DFT results

1. PdIrYLa (F4̄3m): r²SCAN unscreened plasma energy of free electrons 5.05 eV, lowest plasmon 11.17 eV, plasmonic quality −ε1/ε2 at 633 nm 0.06, sunlight absorbed by an opaque piece 44 %, daylight through a 10 nm film 32 %, mean interband ε2 from 800 to 2500 nm 21
2. RhGeTe₄ (C2/m): r²SCAN+rVV10 states at Fermi level with spin-orbit coupling 0.41 per eV per atom
3. RuBaO₄ (P2₁/c): HSE06 calculated band gap 2.50 eV
4. K₃GeSe₃ (C2/m), biaxial ε∥ = -3.6%, (010) plane: r²SCAN lattice constant a 8.758 Å, lattice constant b 13.27 Å, lattice constant c 8.168 Å, density 3.344 g/cm³, mean distance to the nearest neighbour 2.721 Å, shortest distance from Se to its first shell of neighbours 2.352 Å [experiment: unstrained K3GeSe3 (phase not stated): density = 3.23 g/cm³ (single crystal, directly measured)]
5. NbNaB₄ (P6/mmm): r²SCAN interband ε2 (0.5 eV) 18, interband ε2 (0.75 eV) 16, interband ε2 (1 eV) 14, interband ε2 (1.25 eV) 15, interband ε2 (1.5 eV) 15, interband ε2 (2 eV) 15
6. Na3Sc2PaS6 (C2/m): r²SCAN electrons per atom (filled shells, Sc 3d) 1.7, electrons per atom (filled shells, Pa 6d) 2.5, electrons per atom (filled shells, Pa 5f) 1.8, band centre from the Fermi level (filled shells, Pa 5f) -1.79 eV, electrons per atom (filled shells, S 3p) 4.8, band centre from the Fermi level (filled shells, S 3p) -4.40 eV
7. Ni₅VP₆O₂₄ (R3): r²SCAN+U shifted to the HSE06 gap refractive index at long wavelengths 2.66, electronic permittivity 7.06, refractive index at 589 nm 1.86, birefringence at long wavelengths 0.246, birefringence at 589 nm 0.160, onset of direct absorption at 1 per μm 0.85 eV
8. Ga₂Ag₃Ca (Cmmm): r²SCAN nearest neighbours (Ga–Ga) 2.66 Å, nearest neighbours (Ag–Ga) 2.72 Å, nearest neighbours (Ca–Ag) 3.13 Å
9. Al₂ZnNb (P4/mmm): r²SCAN mean Bader charge (Nb) -0.17 e, mean Bader charge (Zn) -0.72 e, mean Bader charge (Al) 0.44 e
10. Nb12ZnIn3 (Pmmm): r²SCAN interband ε2 (0.5 eV) 141, interband ε2 (0.75 eV) 59, interband ε2 (1 eV) 25, interband ε2 (1.25 eV) 30, interband ε2 (1.5 eV) 34, interband ε2 (2 eV) 26
11. Bi2MgPtO6 (P21/c), at 300 K: r²SCAN lattice thermal conductivity 4.2 W/(m K), isotopically pure lattice thermal conductivity 4.2 W/(m K), lattice thermal conductivity in 100 nm grains 2.8 W/(m K), lattice thermal diffusivity 1.6 mm²/s, isochoric heat capacity 2.65 MJ/(m³ K), heat capacity weighted anharmonic linewidth percent of frequency 2.9
12. MgO: r²SCAN mean phonon frequency (Mg) 353 cm-1, mean phonon frequency (O) 451 cm-1
13. EuFrCl₃ (P4/mbm): HSE06 calculated least direct gap 2.91 eV, calculated band gap with spin-orbit coupling 2.61 eV
14. SnHgCu₂TeS₃ (Cm): HSE06 + SOC electron mass in the lightest direction 0.097 m_e, electron mass in the heaviest direction 0.13 m_e, electron density of states mass 0.10 m_e, effective density of conduction states at 300 K 8.4e+17 per cm³, hole mass 0.59 m_e, hole mass in the lightest direction 0.29 m_e
15. GaBa₄N (C2/m): r²SCAN+rVV10 cohesive energy 3.24 eV/atom, density 4.71 g/cm³
16. InGa2Sb3 (Cc): HSE06 + SOC undoped conductivity over relaxation time (best conducting, 300 K) 0.00032 ×10¹⁸ per Ω m s, undoped conductivity over relaxation time (best conducting, 600 K) 0.043 ×10¹⁸ per Ω m s, undoped conductivity over relaxation time (best conducting, 900 K) 0.27 ×10¹⁸ per Ω m s, undoped conductivity over relaxation time (second, 300 K) 0.00032 ×10¹⁸ per Ω m s, undoped conductivity over relaxation time (second, 600 K) 0.043 ×10¹⁸ per Ω m s, undoped conductivity over relaxation time (second, 900 K) 0.27 ×10¹⁸ per Ω m s
17. Ag₅Pd₃ (Cmmm): r²SCAN states at the Fermi level per eV per atom of its element (Pd 4d) 0.26, states at the Fermi level per eV per atom of its element (Ag 4d) 0.051
18. VSr₃O₅ (I4/mcm): r²SCAN+U density 5.12 g/cm³, energy above competing phases 1 meV/atom
19. AsSe₂ (C2/m), hole carriers: r²SCAN + SOC (remark: The undoped crystal's own electrons and holes change the coefficient by 10 μV/K or more up to 10¹⁹ per cm³ at 900 K, and the second set's often at heavier doping and lower temperature too. Those values hang on the gap, and on giving electrons and holes the same relaxation time. r2SCAN usually makes a gap too narrow. HSE06 gives these bands a gap of 1.08 eV) highest power factor over relaxation time (300 K) 24 ×10¹⁰ W/(m K² s), highest power factor over relaxation time (600 K) 58 ×10¹⁰ W/(m K² s), highest power factor over relaxation time (900 K) 89 ×10¹⁰ W/(m K² s)
20. CuSrO₆I (P3̄1c), biaxial ε∥ = -1%, (0001) plane: PBEsol+DMFT largest lasting moment of a d shell in the paramagnet 1.578 μB, largest instantaneous moment of a d shell 1.669 μB
21. rhombohedral KTbS₂(101̄4)/cubic SiGe(110) interface: r²SCAN+rVV10 work of separation 0.691 J/m², shortest distance across 2.26 Å, interface dipole -1.78 eV
22. SrBiO₅N (Cm), negative charge carriers (e⁻): HSE06 + SOC Seebeck coefficient at 300 K (doping 1e+18 per cm³) -585 μV/K, Seebeck coefficient at 300 K (doping 1e+19 per cm³) -388 μV/K, Seebeck coefficient at 300 K (doping 1e+20 per cm³) -200 μV/K, Seebeck coefficient at 300 K (doping 1e+21 per cm³) -72 μV/K
23. CaRuRhAs2 (I-4m2): vdW-DF2 (remark: doubtful: it relaxed to a cell whose proportions differ from the given one's by over 8%) density of states within about 0.2 eV of the Fermi level 0.403 states/eV per atom
24. CuBa₂Si₂O₇ (C2/c): r²SCAN (remark: has imaginary modes; without LO-TO splitting) highest zone-center phonon 1000 cm-1